Task: estimate the MACE-MPA-0 (machine-learned potential) result for Zn5Ni4Pd (P4/mmm, tetragonal) (remark: doubtful: it relaxed to a cell whose proportions differ from the given one's by over 8%).
Answer: volume of the conventional unit cell (Z = 1) 125.7 Å³

Q: What does r2SCAN+rVV10 give for K2HgBr4 (P21)?
A: The unit-cell volume is 475.0 Å³ and the number of formula units Z is 2.

Task: estimate the DFT-PBEsol result for Sc2InF9 (Cmmm, orthorhombic).
Answer: unit-cell volume (Z = 2) 402.0 Å³ and volume per atom 16.75 Å³

Task: estimate the DFT-PBEsol result for VZrGe (P4/nmm, tetragonal).
Answer: volume of the unit cell (Z = 2) 98.64 Å³

Q: What does DFT-r2SCAN give for Zn2Sc3La (P4/mmm, tetragonal)?
A: The cell volume (Z = 1) is 134.4 Å³ and the volume per atom is 22.40 Å³.

Task: estimate the PET-OMAD-S (machine-learned potential) result for Zn2AuBa (R3m, rhombohedral).
Answer: volume of the conventional unit cell (hexagonal axes) 290.7 Å³ and number of formula units Z 3

Q: What does DFT-PBE give for Pb3SF4 (R-3m)?
A: The volume of the unit cell (hexagonal axes) is 488.9 Å³ and the number of formula units Z is 3.

Task: estimate the r2SCAN+rVV10 result for Co2Pt (Cmcm, orthorhombic).
Answer: volume of the conventional unit cell 148.5 Å³, number of formula units Z 4 and volume per atom 12.38 Å³